r2SCAN with HSE06 band edges gives the ReSi/Si(100) metal-semiconductor junction, with interfacial P (remark: this method failed its lab check) an electron barrier of 0.51 eV and a hole barrier of 0.61 eV.
r2SCAN with hybrid band edges gives amorphous AlNdO3 on 4H-SiC (remark: a learned potential made the glass; this method failed a lab check: barrier for electrons; 4f levels left out) an electron barrier of 0.824 eV.